Calculated properties

* CsNaHfSe3 (Cmcm): r²SCAN+rVV10 principal EFG component V_zz at the Cs site 8.46 ×10²¹ V/m², η of the EFG at Cs 0.26, Cs quadrupolar coupling magnitude 0.702 MHz, highest-frequency Cs NQR line 0.149 MHz, principal EFG component V_zz at the Na site 0.20 ×10²¹ V/m², η of the EFG at Na 0.63
* Ni5Lu (P6/mmm, No. 191): r2SCAN principal EFG component V_zz at the Lu site 17.1 ×10²¹ V/m², η of the EFG at Lu 0.00, Lu quadrupolar coupling magnitude 1442 MHz, highest-frequency Lu NQR line 309 MHz